## CrB-type AlHf [Cmcm, orthorhombic]
r2SCAN meta-GGA results
RMS Fermi speed: 0.57 ×10⁶ m/s
electron–phonon coupling-weighted log-average phonon energy ħω_log: 14 meV
coupling-weighted RMS phonon energy: 19 meV
λ⟨ω²⟩: 150 meV²
phonon energy ħω where cumulative λ(ω) reaches λ/2: 12 meV
energy of the highest-frequency phonon mode: 50 meV